{"formula": "TaNbRhIr", "sg": "I-4m2, tetragonal", "xc": "DFT (r2SCAN)", "asymmetry parameter of the electric field gradient at Ta": 0.00, "asymmetry parameter of the electric field gradient at Nb": 0.00}
{"formula": "C20H40CoN4O12", "sg": "P-1, triclinic", "xc": "r²SCAN+rVV10", "depth of the opposite-spin VBM below the overall VBM [eV]": 0.67, "opposite-spin conduction band edge above the CBM [eV]": 0.06}
{"formula": "Cs2Na2HgSb2", "sg": "R-3m, rhombohedral", "case": "in the unit cell of Cs2Na2HgAs2", "xc": "DD-PBE0", "calculated smallest valence-to-conduction band gap at the same k-point [eV]": 1.926}
{"formula": "Ac2Lu2Te5S", "sg": "Cm, monoclinic", "case": "(010) in-plane biaxial strain of -1.6%", "xc": "DFT (r2SCAN)", "softest optical mode frequency at q = 0 (negative if unstable) [cm^-1]": 37.63}
{"formula": "YZnTe2", "sg": "Amm2", "xc": "r²SCAN+rVV10", "calculated fundamental gap including spin–orbit effects [eV]": 0.00}
{"formula": "Hg3VS2F6", "sg": "C2/m, monoclinic", "xc": "r²SCAN+U+rVV10", "mean phonon frequency ⟨ω⟩ for Hg atoms [cm^-1]": 76, "mean phonon frequency ⟨ω⟩ for V atoms [cm^-1]": 351, "mean phonon frequency ⟨ω⟩ for S atoms [cm^-1]": 293, "mean phonon frequency ⟨ω⟩ for F atoms [cm^-1]": 280}
{"formula": "MgRh5In4", "sg": "P4/mmm, tetragonal", "xc": "DFT (r2SCAN)", "formation enthalpy [eV atom⁻¹]": -0.55}
{"formula": "V2NiSi", "sg": "P4/mmm, tetragonal", "xc": "DFT (r2SCAN)", "bare intraband plasma frequency ħω_p [eV]": 4.07, "minimum unscreened plasma energy over polarizations [eV]": 2.93, "position of the lowest plasmon resonance [eV]": 19.78, "plasmonic figure of merit −ε′/ε″ at 633 nm": 0.13, "solar energy absorption of an opaque layer [%]": 42, "luminous transmittance of a 10 nm thick film [%]": 23}